Computed values

HoCs3F6 (space group C2/m, #12) was studied in r2SCAN (remark: 4f levels left out), where its energy above hull (E_hull) equals 0.0 meV per atom and its crystal density equals 4.77 g/cc.
Within r2SCAN, Sn3Pt2PdCe3 (space group P-62m, #189) is found to have a total magnetic moment per atom of 0.35 Bohr magnetons per atom.
Within r²SCAN+rVV10, Ba6AsSe3S2 (space group C2/m, #12) is found to have a ΔE to next VB (same spin) of 0.00 eV.
Sm3Si2O6Cl5 (space group C2/m, #12) was studied in r2SCAN, where its energy separation between the two highest valence bands equals 0.00 eV.